{"compound": "Sc₄As₃P", "space_group": "No. 221", "method": "r²SCAN", "volume of the unit cell [Å³]": 161.3, "number of formula units Z": 1}
{"compound": "ordered Sc₀.₂₅Al₀.₇₅N", "space_group": "No. 215", "method": "DFT-LDA", "volume of the unit cell [Å³]": 88.95, "number of atoms in the cell": 8, "volume per atom [Å³]": 11.12}
{"compound": "RbCdBr3", "space_group": "Pm-3m", "method": "AM05", "volume of the unit cell (5 atoms) [Å³]": 169.4}
{"compound": "TaBiCa₂O₆", "space_group": "No. 25", "method": "revPBE", "volume of the unit cell [Å³]": 177.6, "number of formula units Z": 1}
{"compound": "Rb2K3AgO2Te", "space_group": "Pmm2", "method": "SevenNet-0 (machine-learned potential)", "volume of the unit cell (Z = 1) [Å³]": 291.3}
{"compound": "CoAgRuTa", "space_group": "No. 47", "method": "GGA-PBEsol", "volume of the unit cell [Å³]": 56.32, "number of formula units Z": 1}
{"compound": "In2AlGa3N6", "space_group": "Cm", "method": "PET-OMat-S+D3(BJ) (machine-learned potential)", "volume of the unit cell [Å³]": 303.1, "number of atoms in the cell": 24, "volume per atom [Å³]": 12.63}
{"compound": "MnTaF6", "space_group": "P42/mcm", "method": "PBE+U", "volume of the unit cell (16 atoms) [Å³]": 209.4}
{"compound": "Zr2SnC MAX phase", "space_group": "P63/mmc", "method": "rVV10", "volume of the unit cell [Å³]": 147.9, "number of atoms in the cell": 8, "volume per atom [Å³]": 18.49}
{"compound": "NiSrF₄", "space_group": "No. 36", "method": "r2SCAN+U", "volume of the unit cell [Å³]": 321.8, "number of formula units Z": 4}
{"compound": "AlSc₃Ga₂N₄P₂", "space_group": "No. 8", "method": "PET-OMAD-S (machine-learned potential)", "volume of the unit cell [Å³]": 372.3, "number of formula units Z": 2, "volume per atom [Å³]": 15.51}
{"compound": "GaPtMg", "space_group": "No. 194", "method": "r²SCAN", "volume of the unit cell (Z = 2) [Å³]": 97.14}
{"compound": "InScY₂N₄", "space_group": "No. 139", "method": "r²SCAN", "volume of the unit cell (16 atoms) [Å³]": 215.5}
{"compound": "ZnCe₂BaN₄", "space_group": "No. 63", "method": "r²SCAN", "volume of the unit cell [Å³]": 519.0, "number of atoms in the cell": 32}
{"compound": "Pb₄SSe₂Te", "space_group": "No. 8", "method": "GGA-PBE", "volume of the unit cell [Å³]": 497.3, "number of atoms in the cell": 16}
{"compound": "Mg₃Ba₂Si₄", "space_group": "No. 12", "method": "r²SCAN", "volume of the unit cell [Å³]": 874.1, "number of atoms in the cell": 36}